Simulation summary

* thortveitite (Sc2Si2O7) (space group C2/m), -3% biaxial strain in the (100) plane: r2SCAN lowest optical phonon at the zone centre (negative if imaginary) 133.9 cm⁻¹, mean electronic relative permittivity 3.366, long-wavelength refractive index (mean over directions) 1.835; vs experimental value: unstrained Sc2Si2O7 (C2/m): refractive index 1.754 (at 589 nm, least principal value)
* amorphous Ta₀.₂₈₅₇O₀.₇₁₄₃, Te substituting for Ta (TeTa): HSE06 (remark: this method failed its lab check; a learned potential made the glass) standard deviation over sites of the transition level above valence band (+1/0) 0.40 eV, standard deviation over sites of the transition level above valence band (0/-1) 0.29 eV, standard deviation over sites of the transition level above valence band (+1/-1) 0.29 eV
* beta-cristobalite-type GeO2 (space group I-42d): HSE06 lattice constant a 5.121 Å, lattice constant c 7.587 Å, density 3.493 g/cm³, mean distance to the nearest neighbour 1.737 Å, shortest distance from O to its first shell of neighbours 1.737 Å, longest distance from O to its first shell of neighbours 1.737 Å; vs experimental value: GeO2 (α, tetragonal, P42/mnm): density 6.239 g/cm³ (293 K)
* zinc blende Si₀.₅Ge₀.₅ (space group F-43m), missing Si atom (VSi), ordered alloy: HSE06 (remark: shallow levels aren't counted) highest stable charge 1 e, lowest stable charge -3 e
* TcMn₃Po₄ (space group Pban): r2SCAN+rVV10 net moment 0.0 μB/atom
* NaBC (space group P6₃/mmc): r2SCAN shear modulus 119 GPa, Young's modulus 280 GPa
* BaCaZn2Ge2 (space group P-3m1): r2SCAN field gradient Vzz (Ba) -5.94 ×10²¹ V/m², field gradient's asymmetry (Ba) 0.00, quadrupole coupling size (Ba) 33.9 MHz, highest NQR line (Ba) 16.9 MHz, field gradient Vzz (Ca) 0.08 ×10²¹ V/m², field gradient's asymmetry (Ca) 0.00
* Ti₂IrCu (space group Fm-3m): r2SCAN volume 15 Å³/atom
* α-quartz SiO₂ (space group P3₂21), B–F defect pair (BSi–FO): HSE06 (remark: B_Si–F_O(-2) has rearranged away from the named sites) binding energy (positive if they attract) (Fermi level at the conduction band's bottom) -0.91 eV
* monoclinic Sr₂ZnWO₆: HSE06 computed band gap 4.6 eV
* Ag₈Cr₃O₁₂I₂ (space group P6₃/m): r2SCAN energy above hull 0.0 meV/atom, cohesive energy 3.85 eV/atom, density 6.21 g/cm³, formation energy with spin-orbit coupling -1.043 eV/atom
* C15H18Cl2O (space group C2): r2SCAN+rVV10 field gradient Vzz (O) 17.3 ×10²¹ V/m², field gradient's asymmetry (O) 0.94, quadrupole coupling size (O) 10.7 MHz, highest NQR line (O) 2.87 MHz
* NbAuZn₄ (space group P6/mmm): r2SCAN elastic constant (C11) 224 GPa, elastic constant (C12) 89.8 GPa, elastic constant (C13) 76.4 GPa, elastic constant (C33) 219 GPa, elastic constant (C44) 29.0 GPa
* ordered MoSSe₀.₅Te₀.₅, nanosheet, in-plane εxx = εyy = +1.6%: Stillinger-Weber (force field) energy relative to the unstrained cell 5.660 meV/atom, mean in-plane stress, positive in tension 1.755 N/m
* BaAu3Ga (space group P4/nmm): r2SCAN quadrupole coupling size (Ga) 10.0 MHz, highest NQR line (Ga) 5.01 MHz
* Ba₂PtSe (space group P4/mmm): PET-MAD-S 1.6+D3(BJ) (machine-learned potential) elastic constant C44 14.45 GPa, Poisson's ratio (Hill average) 0.269, longitudinal speed of sound in a polycrystal 3.277 km/s, transverse speed of sound in a polycrystal 1.842 km/s, elastic Debye temperature 188.5 K